Calculated properties

formula	functional	result
P63/mmc AuSn(0001) on Fm-3m NiSi2(111)	r2SCAN+rVV10	shortest distance across the interface 2.48 Å; contact potential difference (CPD) 0.136 eV
Cmc21 Si2N2O(100) on R3m InGaZnO4(11-20), fit 2	r2SCAN+rVV10	shortest distance across the interface 1.61 Å
P6_3/mmc Ti3Al(10-10) grown on F-43m GaSb(110)	r2SCAN+rVV10	shortest distance across the interface 2.53 Å; dipole-induced potential shift at the interface -0.906 eV
P-3m1 Co2AlSi2(01-11) grown on I-42m Cu2CdSiTe4(001)	r2SCAN+rVV10	shortest distance across the interface 2.25 Å; dipole-induced potential shift at the interface 0.56 eV
C2/c Pd5B2(11-1) grown on Fm-3m LaN(100)	r2SCAN+rVV10	shortest distance across the interface 2.10 Å; dipole-induced potential shift at the interface 2.09 eV
Fm-3m Ag(111) grown on P-31m CdAs2O6(10-11), coincidence cell 3	r2SCAN+rVV10	shortest distance across the interface 2.23 Å; dipole-induced potential shift at the interface -1.07 eV
P4/nmm Bi2OS2(001) grown on Fd-3m Ge(100)	r2SCAN+rVV10	shortest distance across the interface 2.44 Å
P4_12_12 SiO2(100) grown on Ibam Ba2ZnSb2(010), coincidence cell 2	r2SCAN+rVV10	shortest distance across the interface 2.42 Å
F-43m CuBr(100) on P-4m2 AlInP2(001) [zincblende (100)], fit 4	r2SCAN+rVV10	minimum film–substrate interatomic distance 2.16 Å
F-43m GaAs(100) grown on I-42d ZnSnAs2(100), coincidence cell 3	r2SCAN+rVV10	minimum film–substrate interatomic distance 2.42 Å
Pm-3m PrCd(100) grown on P6_3mc PbI2(0001) [4H polytype]	r2SCAN+rVV10	shortest distance across the interface 3.26 Å; dipole-induced potential shift at the interface -1.51 eV
F-43m AlSb(110) grown on Cc Ga2S3(010)	r2SCAN+rVV10	shortest distance across the interface 2.27 Å
R-3m CsICl2(11-20) on P41212 SiO2(100)	r2SCAN+rVV10	shortest distance across the interface 1.99 Å
P2_1/m MoTe2(001) grown on P2/c LuTaO4(11-1)	r2SCAN+rVV10	shortest distance across the interface 3.11 Å; dipole-induced potential shift at the interface -0.64 eV
Fd-3m MgAl2O4(100) on Fm-3m NaCl(100)	r2SCAN+rVV10	shortest distance across the interface 2.15 Å
Fm-3m Pt(100) grown on R-3m Ba2NF(10-14)	r2SCAN+rVV10	shortest distance across the interface 1.88 Å; dipole-induced potential shift at the interface 3.54 eV
P4/mmm FePt(101) grown on Pmn2_1 Te2SO7(110)	r2SCAN+rVV10	shortest distance across the interface 1.84 Å; dipole-induced potential shift at the interface -0.97 eV
P6/mmm ZrB2(10-11) grown on Fm-3m SnTe(110)	r2SCAN+rVV10	shortest distance across the interface 2.25 Å; dipole-induced potential shift at the interface -0.58 eV
P6_3/mmc Ta2AlC(0001) grown on P6_3mc AlN(0001)B, coincidence cell 2	r2SCAN+rVV10	shortest distance across the interface 2.07 Å; dipole-induced potential shift at the interface -0.203 eV
R-3m MgCN2(01-12) grown on I23 Bi12GeO20(100)	r2SCAN+rVV10	shortest distance across the interface 2.02 Å
P63/mmc Re(10-10) on Fm-3m BaO(100)	r2SCAN+rVV10	shortest distance across the interface 1.95 Å; dipole-induced potential shift at the interface 3.90 eV
Fm-3m ZrN(100) on F-43m AlAs(110)	r2SCAN+rVV10	shortest distance across the interface 2.76 Å; dipole-induced potential shift at the interface -2.48 eV
Fm-3m Au(111) on I4/mcm KInTe2(100)	r2SCAN+rVV10	shortest distance across the interface 2.72 Å; dipole-induced potential shift at the interface 0.896 eV
R-3c LaAlO3(01-12) grown on Fm-3m MnS(100)	r2SCAN+rVV10	shortest distance across the interface 2.01 Å
P63/mmc Ta2AlC(0001) on Fm-3m PbSe(100)	r2SCAN+rVV10	shortest distance across the interface 2.58 Å
P6/mmm NbB2(0001) grown on 6H SiC(0001)B	r2SCAN+rVV10	shortest distance across the interface 2.37 Å; dipole-induced potential shift at the interface -0.41 eV
C2/m Nb2Se(001) grown on P6_3mc BeO(10-10)	r2SCAN+rVV10	shortest distance across the interface 2.56 Å; dipole-induced potential shift at the interface -0.144 eV
Fm-3m PbF2(110) grown on P3_221 SiO2(01-11)	r2SCAN+rVV10	shortest distance across the interface 1.61 Å
P63/mmc Ti(10-10) on Fm-3m BaS(100)	r2SCAN+rVV10	shortest distance across the interface 2.44 Å; dipole-induced potential shift at the interface 1.86 eV
Fd-3m LaRu2(111) grown on P-1 Mg2V2O7(001)	r2SCAN+rVV10	shortest distance across the interface 2.05 Å; dipole-induced potential shift at the interface -1.53 eV
Im-3m Mo(100) on P42/mmc PtS(101)	r2SCAN+rVV10	shortest distance across the interface 2.40 Å; dipole-induced potential shift at the interface -1.44 eV
Fm-3m Co2MnGe(110) on F-43m CdS(110)	r2SCAN+rVV10	shortest distance across the interface 2.21 Å; dipole-induced potential shift at the interface 0.27 eV